Simulation summary

Compound & Space group & Functional & Remark & Total magnetic moment [μB/formula unit] \\
\hline
intermetallic La$_{6}$CoRh$_{2}$ & P2$_{1}$/c & r2SCAN & - & 0.34 \\
Na$_{5}$WSbSe$_{2}$S$_{6}$ & P2 & r2SCAN & - & 0.00 \\
cesium scandium telluride (CsScTe$_{2}$) & R$\bar{3}$m & r²SCAN+rVV10 & - & 0.00 \\
neptunium(III) chloride & P6$_{3}$/m & WC+SOC & other calculations of this phase find no net moment & 3.71 \\
Sn2I3Br & P21/m & r²SCAN+rVV10 & - & 0.00 \\
intermetallic RuPdBe$_{2}$ & Fm$\bar{3}$m & r2SCAN & - & 0.00 \\
β-Sr$_{2}$GeN$_{2}$ & - & r2SCAN & - & 0.00 \\
FePtNi6 & Fm-3m & LDA & another spin order may be lower & 6.84 \\
dihydrogen monoxide & P4$_{1}$2$_{1}$2 & r2SCAN & - & 0.00 \\
potassium tantalum tungsten nitride (KTaWN$_{4}$) & I$\bar{4}$ & r²SCAN+rVV10 & - & 0.00 \\
lithium rhodium palladium antimonide (LiRhPdSb) & P4/nmm & r2SCAN & - & 0.00 \\
Ti2BN & Cmcm & r2SCAN & - & 0.00 \\
lithium titanium chloride (Li$_{2}$TiCl$_{6}$) & R$\bar{3}$ & r²SCAN+rVV10 & - & 0.00 \\
iron gallium carbide (Fe$_{2}$GaC) & C2/m & r2SCAN & not the ground state & 2.69 \\
YMn4B & P6/mmm, No. 191 & r2SCAN & - & 4.87 \\
intermetallic Pd$_{2}$Bi & I4/mmm & PBEsol & - & 0.00 \\
lead monosulfide & Pm & PBE & - & 0.00 \\
scandium bismuth nitride (Sc$_{3}$BiN) & Pm$\bar{3}$m & r2SCAN & - & 0.00 \\
PdFeOTe & P4/nmm & LDA+U & other calculations of this phase find no net moment & 4.14 \\
CuAl$_{2}$AsSe$_{2}$ & I$\bar{4}$m2 & r2SCAN & - & 0.00 \\
InNp2F8 & C2/m & r2SCAN & - & 7.00 \\
intermetallic Ag$_{3}$HgZn & P3m1 & r2SCAN & - & 0.00 \\
PbBI5 & I-4 & r²SCAN+rVV10 & - & 0.00 \\
Co2FeSi & Fm-3m & PBEsol & - & 5.37 \\
Ti2NbAl & Pm & r2SCAN & - & 0.00 \\
barium strontium beryllium phosphide (BaSrBe$_{4}$P$_{4}$) & Cmmm & r2SCAN & - & 0.00 \\
YNbF6 & P312 & r2SCAN & - & 0.00 \\
Sr2LaRuO6 & R-3, No. 148 & vdW-DF & other calculations of this phase find no net moment & 3.0 \\
LiFe2AsO6 & R3 & r²SCAN+U & - & 0.00 \\
AgCu2SbS4 & I-4 & HSE06 & - & 0.00 \\
K2Zn3Te4 & P42/nnm & r²SCAN+rVV10 & - & 0.00 \\
Cr8NiZn & P4mm & PBE & - & 0.13 \\